Simulation summary

Task: estimate the DFT-r2SCAN result for the (210) surface of Ca7Ge3N2 (space group I4/mmm).
Answer: surface energy 0.61 J/m^2

Q: What does r²SCAN+rVV10 and r²SCAN give for CdZnTe2 (space group I-42d)?
A: The dimensionless Fröhlich coupling strength for electrons is 0.271, the electron-polaron binding energy Eb is 6.1 meV, the electron polaron effective mass is 0.10 m₀, the Frohlich coupling strength for holes is 0.590, the binding energy of the hole polaron is 13 meV and the average LO phonon energy is 22 meV.

Q: What does r²SCAN+U give for CsFe(HPO₄)F₂ (space group C222₁)?
A: The mean Bader basin volume V_Bader of Cs is 36.8 Å3, the mean Bader basin volume V_Bader of Fe is 7.4 Å3, the mean Bader basin volume V_Bader of H is 1.3 Å3, the mean Bader basin volume V_Bader of P is 2.8 Å3, the mean Bader basin volume V_Bader of O is 15.8 Å3 and the mean Bader basin volume V_Bader of F is 15.6 Å3.

Task: estimate the r²SCAN+rVV10 result for La₆PtS₅ (space group C2/m).
Answer: average volume per atom 25.7 Å³/atom